{"formula": "BaSnS3", "sg": "R-3c", "xc": "DFT-LDA", "unit-cell volume (hexagonal axes, Z = 6) [Å³]": 724.6}
{"formula": "Hg₆Se₅Te", "sg": "R3", "xc": "DFT-LDA", "volume of the unit cell (hexagonal axes, Z = 3) [Å³]": 1045}
{"formula": "Hf₆Ag₅Au", "sg": "Cmm2", "xc": "GGA-PBEsol", "cell volume V [Å³]": 451.8, "number of atoms in the cell": 24}
{"formula": "BaTiSe₃ (barium titanium selenide)", "sg": "P3m1", "xc": "MS2", "volume of the unit cell [Å³]": 134.0, "number of atoms in the cell": 5, "volume per atom [Å³]": 26.80}